First-principles data

| Crystal | Symmetry | Functional | Result |
|---|---|---|---|
| SnWS4 | Imma | r2SCAN | volume of the unit cell (Z = 4) 549.9 Å³ |
| rhombohedral Sr3GdB3O9 | R-3, No. 148 | HSE06 | volume of the unit cell (hexagonal axes, 96 atoms) 1291 Å³ |
| trigonal In6AsSb5 | P3m1, No. 156 | PBEsol+D3(BJ) | unit-cell volume (Z = 1) 395.6 Å³ |
| Ti2AgAu3Ga2 | P4mm | r2SCAN | volume of the unit cell (Z = 1) 135.2 Å³ |
| tetragonal AuKSe2 | P4/mbm, No. 127 | r2SCAN | unit cell volume (Z = 2) 223.2 Å³ |
| rhombohedral OsMnNi2O6 | R3, No. 146 | r2SCAN+U | cell volume (hexagonal axes, 30 atoms) 304.5 Å³ |
| orthorhombic ordered Sc0.5Al0.5N | Pmc2_1, No. 26 | HSE06 | volume of the unit cell (8 atoms) 96.64 Å³ |
| trigonal Hf5S2Se6Te2 | P3m1, No. 156 | rVV10 | volume of the unit cell 393.1 Å³; number of atoms in the cell 15 |
| Cr6GaP | Pm-3 | SevenNet-l3i5 (machine-learned potential) | cell volume (Z = 1) 92.45 Å³ |
| tetragonal Zn2AuBaSi | I4mm, No. 107 | MS2 | unit cell volume (10 atoms) 210.9 Å³; volume per atom 21.09 Å³ |
| orthorhombic BeICl | Cmmm, No. 65 | r2SCAN+rVV10 | unit cell volume 330.6 Å³; number of atoms in the cell 12 |
| hexagonal Al3Ag6La2 | P-62m, No. 189 | r2SCAN | unit cell volume 238.6 Å³; number of atoms in the cell 11 |
| orthorhombic Au5Sr6P | Immm, No. 71 | r2SCAN | cell volume 655.7 Å³; number of atoms in the cell 24; volume per atom 27.32 Å³ |
| monoclinic UCe2Tl2S6 | C2/m, No. 12 | r2SCAN+rVV10 | volume of the conventional unit cell 656.9 Å³; number of atoms in the cell 22 |
| orthorhombic FeRbO2 | Pna2_1, No. 33 | r2SCAN+U | unit-cell volume (Z = 4) 275.7 Å³ |
| tetragonal Sn8Cu2AuNi | I4/mmm, No. 139 | r2SCAN | unit-cell volume 539.5 Å³; number of atoms in the cell 24; volume per atom 22.48 Å³ |
| monoclinic In3ZnAu2Ca2 | Cm, No. 8 | r2SCAN | unit-cell volume (Z = 2) 361.1 Å³ |
| orthorhombic CdCs2SeS | Ima2, No. 46 | HSE06 | unit cell volume 748.3 Å³; number of formula units Z 4 |
| orthorhombic CrVNb2 | Cmmm, No. 65 | MACE-MPA-0 (machine-learned potential) | volume of the conventional unit cell 123.2 Å³; number of atoms in the cell 8 |
| CsSbSe2 | P-1 | r2SCAN+rVV10 | volume of the unit cell 567.2 Å³; number of formula units Z 4 |
| scheelite-type CrTbO4 | - | r2SCAN+U | volume of the unit cell 283.7 Å³; number of atoms in the cell 24 |
| orthorhombic MoSi2C3 | Imm2, No. 44 | SevenNet-0 (machine-learned potential) | volume of the unit cell (12 atoms) 132.7 Å³ |
| rhombohedral TiNiYS5 | R3, No. 146 | r2SCAN+rVV10 | conventional cell volume (hexagonal axes) 4908 Å³; number of atoms in the cell 240 |
| Ba2LaTaO6 | R-3 | BEEF-vdW | conventional cell volume (hexagonal axes, 30 atoms) 498.6 Å³ |
| cubic HfOS | P2_13, No. 198 | PBEsol | volume of the unit cell (Z = 4) 178.4 Å³; volume per atom 14.87 Å³ |
| monoclinic Mo2WS2Se4 | Cm, No. 8 | r2SCAN+D3(BJ) | volume of the conventional unit cell 353.9 Å³; number of formula units Z 2; volume per atom 19.66 Å³ |
| orthorhombic Al2BiYO6 | Pmc2_1, No. 26 | r2SCAN | unit cell volume (Z = 2) 210.2 Å³ |
| trigonal ZrNbS3Te | P3m1, No. 156 | r2SCAN+D3(BJ) | unit cell volume 137.1 Å³; number of atoms in the cell 6; volume per atom 22.85 Å³ |
| orthorhombic SnS | Cmc2_1, No. 36 | r2SCAN+rVV10 | cell volume (Z = 4) 197.4 Å³ |
| rhombohedral TaLuP2Cl2 | R-3m, No. 166 | PET-OMat-S (machine-learned potential) | volume of the conventional unit cell (hexagonal axes, Z = 3) 385.6 Å³ |
| monoclinic PbBaGe2 | C2/m, No. 12 | PET-OMAD-S (machine-learned potential) | volume of the conventional unit cell (Z = 6) 658.3 Å³; volume per atom 27.43 Å³ |
| tetragonal Sr2SeS | P4/mmm, No. 123 | MS2 | cell volume V 116.4 Å³; number of formula units Z 1 |